crystal, space group, system, method, remark, result
ScTiAg, Cmcm, -, DFT (r2SCAN), -, formation enthalpy -0.07 eV per atom
Ni6Y3Zn5, "Immm, No. 71", -, DFT (r2SCAN), -, average volume per atom 15.5 Å3/atom
ZrTa2C3, C2/c, "neutral Ta vacancy (site 1 of 2), 36-atom cell, from the pure elements", r²SCAN+SOC, doubtful: it includes the strain energy of another functional's geometry, ΔEf 5.07 eV
La6Sb5Se, C2/m, -, r²SCAN+rVV10, -, normalized first moment of the occupied Sb 5p projected density of states about EF -2.18 eV; number of 4p electrons per selenium atom in filled states 4.6; normalized first moment of the occupied Se 4p projected density of states about EF -3.91 eV
C14H12CoF2O6, P21/c, -, r²SCAN+rVV10, -, exfoliation energy (E_exf) 12.9 meV Å⁻²; E_exf per atom 9 meV atom⁻¹; monolayer ionization potential 5.33 eV; monolayer electron affinity 3.57 eV; monolayer total magnetic moment 3 μB per formula unit
NbW3S7Se, P3m1, +1.5% biaxial strain in the (0001) plane, r²SCAN+D3(BJ), -, average volume per atom 19.0 Å3/atom
NbO7V2, "Pa-3, No. 205", -, r²SCAN+U, "has imaginary modes; may be too low, without LO-TO splitting", high-frequency edge of the phonon DOS 934 cm^-1
Cr3Si-type AlMo3, -, -, hybrid DFT (HSE06), -, lowest optical-branch frequency at the BZ center (negative for an imaginary mode) 165.8 cm^-1
TaWIr6, P-6m2, -2% biaxial strain in the (0001) plane, DFT-PBEsol, -, average DOS within approximately ±0.2 eV of the Fermi level 0.462 states/eV per atom; strain energy Es 29.30 meV atom⁻¹; average of the two in-plane principal stresses (tension taken as positive) -16.76 GPa
Cl9Cs3Ti2, "P63/mmc, No. 194", -, r²SCAN+U+rVV10, -, Curie–Weiss θ -136 K
CoLuSn, "Pnma, No. 62", (101) surface, DFT (r2SCAN), "on (101), N next to Lu, H to Co and Lu", r2SCAN NH3* dissociation barrier 0.69 eV; transition-state (TS) energy for NH3 splitting at the r2SCAN level -0.511 eV
B5NbSc2, "Pmma, No. 51", -, DFT (r2SCAN), -, ρ_calc 4.75 g/cm3; energy above the convex hull of competing phases 23 meV atom⁻¹; E_coh 6.56 eV per atom; density of states at the Fermi level 0.26 per eV per atom
F10K4Zn3, "I4/mmm, No. 139", -, r²SCAN+rVV10, -, formation enthalpy -2.89 eV per atom
Y2Fe2Al, P4/mbm, -, DFT (r2SCAN), -, Bader volume averaged over Y sites 16.5 Å³; Bader volume averaged over Fe sites 22.0 Å³; Bader volume averaged over Al sites 23.7 Å³
As2AuNiSr2, "P-6m2, No. 187", -, DFT (r2SCAN), -, bulk modulus K 68 GPa
Ni(IO3)2·2H2O, "Pbca, No. 61", -, r²SCAN+rVV10, -, effective mass of electrons along the crystallographic b axis 0.37 m_0; electron effective mass along [100] 0.92 m_0; me*[001] 1.4 m_0
As2Hf, "Pnma, No. 62", -, DFT (r2SCAN), -, ρ_calc 9.70 g/cm3; energy above the convex hull of competing phases -29 meV atom⁻¹; E_coh 4.90 eV per atom; density of states at the Fermi level 0.09 per eV per atom
PbSi2, "P3m1, No. 156", on the lattice of SnSi2, DFT (LDA), -, average DOS within approximately ±0.4 eV of the Fermi level 0.122 states/eV per atom
CNSc4Sn2, "P-3m1, No. 164", 119Sn Mössbauer spectrum, DFT (r2SCAN), -, isomeric shift of Sn referred to CaSnO3 or SnO2 2.18 mm/s; electric quadrupole splitting at the tin nucleus 2.90 mm/s; principal component of the electric field gradient at the tin site -34.9 ×10²¹ V/m²; electric field gradient asymmetry η at the tin nucleus 0.00
ZnBeSe2, Pna21, electrons, HSE06 + spin-orbit coupling, -, peak relaxation-time-normalized power factor at room temperature 18 ×10¹⁰ W/(m K² s); peak relaxation-time-normalized power factor at 600 K 50 ×10¹⁰ W/(m K² s); peak relaxation-time-normalized power factor at 900 K 82 ×10¹⁰ W/(m K² s)
w-AlN, -, magnesium replacing aluminum paired with scandium replacing aluminum (MgAl–ScAl), hybrid DFT (HSE06), shallow levels aren't counted, highest stable charge state 0 e; q_min (most negative stable charge) -1 e
La2Te5, "Cmcm, No. 63", -, rVV10, -, average DOS within approximately ±0.4 eV of the Fermi level 0.259 states/eV per atom
Ru3TaV2, "P4/mmm, No. 123", -, DFT (r2SCAN), -, interband contribution to ε2 at 3 eV 31; interband contribution to ε2 at 5 eV 14
cubic SrO(100)/orthorhombic GeSe(001), -, -, r²SCAN+rVV10, -, W_sep 0.79 J/m²; minimum atom–atom distance between film and substrate 1.87 angstrom; interface dipole barrier -2.32 eV
AuBaInPd, "R3m, No. 160", -, DFT (r2SCAN), -, CIE L* 78; a* 6; yellowness (b*) 10; C* (CIELAB color) 12
AsCdGePSn, "P1, No. 1", -, r²SCAN + spin-orbit coupling, "The undoped crystal's own electrons and holes change the coefficient by 10 μV/K or more up to 10²⁰ per cm³ at 300 K, up to 10²⁰ at 600 K and up to 10²⁰ at 900 K, and the second set's often at heavier doping and lower temperature too. Those values, of which some even have their sign reversed, hang on the overlap, and on giving electrons and holes the same relaxation time. r2SCAN can close a real gap. HSE06 gives these bands a gap of 0.04 eV", "Seebeck coeff. (intrinsic, 3rd most conductive direction, 300 K) -30 μV K⁻¹; Seebeck coeff. (intrinsic, 3rd most conductive direction, 600 K) -47 μV K⁻¹; Seebeck coeff. (intrinsic, 3rd most conductive direction, 900 K) -44 μV K⁻¹"
Br6MnTlV, "C2, No. 5", -, r²SCAN+U+rVV10, -, electron effective mass m* 2.70 m_0
AgCoNiRh, "Cmm2, No. 35", on the lattice of RuRhNiAg, DFT-PBEsol, -, average DOS within approximately ±0.2 eV of the Fermi level 1.390 states/eV per atom; mean Fermi speed 2.357 10⁵ m/s; spin polarization near EF -60.15 %; largest local magnetic moment (spin contribution) 1.905 μB
PtTe in contact with 6H-SiC(0001), -, -, r²SCAN with HSE06 band edges, this method failed its lab check, electron injection barrier 0.77 eV; hole injection barrier 2.14 eV
AsCuGa2S2, "I-4m2, No. 119", "vacancy on the arsenic sublattice (VAs), in the growth that favours it most", r²SCAN with HSE06 band edges, -, ΔEf(q = +1) with the Fermi energy at the VBM 1.58 eV; ΔEf(q = -1) with the Fermi energy at the VBM 2.25 eV; ΔEf(q = -2) with the Fermi energy at the VBM 3.73 eV; ΔEf(q = -3) with the Fermi energy at the VBM 5.47 eV
Fe3O8, "R-3m, No. 166", -, r²SCAN+U, -, largest on-site spin moment (sphere-integrated) 3.86 μB
Ir2LaMg5, "Immm, No. 71", -, DFT (r2SCAN), -, CIE L* 80; a* 0.00; yellowness (b*) 6; C* (CIELAB color) 6